DFT results

According to GGA-PBEsol, NiCu$_3$Al$_4$ (P4/mmm, no. 123) has a volume of the conventional unit cell of 100.6 Å³, a number of formula units Z of 1 and a volume per atom of 12.57 Å³.
According to GGA-PBEsol, Ge$_2$BiSbSe$_5$ (Cm, no. 8) has a volume of the conventional unit cell (Z = 2) of 471.1 Å³.
At the MACE-MPA-0 (machine-learned potential) level, Sc$_2$TaNbO$_8$ (Cm, no. 8) shows a volume of the conventional unit cell of 315.0 Å³ and a number of atoms in the cell of 24.
According to MACE-MPA-0 (machine-learned potential), Mn$_4$FePtNi$_4$ (P4mm, no. 99) has a volume of the conventional unit cell of 127.4 Å³ and a number of formula units Z of 1.
According to r2SCAN+U, Na$_2$NiO$_3$ (C2/m, no. 12) has a volume of the conventional unit cell (Z = 4) of 239.0 Å³ and a volume per atom of 9.960 Å³.
At the r2SCAN+rVV10 level, KTaS$_3$ (Pm-3m, no. 221) shows a volume of the conventional unit cell of 112.6 Å³ and a number of atoms in the cell of 5.
According to GGA-PBE, ferroelectric LiNbO$_3$ has a volume of the conventional unit cell (hexagonal axes, Z = 6) of 326.1 Å³.
According to r²SCAN, CuGeSi$_3$As$_3$ (Pmn2$_1$, no. 31) has a volume of the conventional unit cell (Z = 2) of 334.2 Å³.